When BiMnO(AsO₄) (space group P1̄, no. 2) is calculated with r²SCAN, the net magnetic moment μ is 0.0 μB per atom. When LaNiCuSi (space group P-6m2) is calculated with r²SCAN (remark: doubtful), the ρ_c (phonon-limited, 300 K) is 128.2 μΩ-cm. We ran r²SCAN+U on CuFe₂PtO₄ (space group R3̄m, no. 166) and found that its theoretical density is 7.84 g/cm3, its E_compound − E_competing phases is 86 meV per atom and its DOS(E_F) is 0.05 per eV per atom. When Ba₃Si₂As₄ (space group C2/c, no. 15) is calculated with r²SCAN+rVV10, the LTC in the direction of easiest heat flow at room temperature from the phonon Boltzmann equation at the r2SCAN level is 1.70 W/(m K). We ran HISS on a (001)-oriented Zr₃Au₂Zn₄ surface (space group C2/m, no. 12) (film 7.0 angstroms in thickness) (remark: doubtful: it includes the strain energy of another functional's geometry) and found that its surface formation energy is 1.5 J/m^2. When WCo₄Pt (space group F4̄3m, no. 216) is calculated with DFT-LDA, the electronic DOS in a window of about ±0.2 eV centered on the Fermi energy is 1.497 states/eV per atom, the degree of spin polarisation around E_F is -54.04 % and the maximum local spin moment is 0.586 μ_B. When Tl₂ZnCoF₆ (space group Fm3̄m, no. 225) is calculated with r²SCAN+U, the E_hull is 2 meV per atom, the theoretical density is 7.63 g/cm3 and the ΔH_f (incl. SOC) is -2.244 eV per atom. When Rb3ScNb2O8 (space group P-3m1) is calculated with r²SCAN, the in-plane (ab) electron effective mass is 0.93 mₑ and the electron effective mass along the c axis is 3.2 mₑ.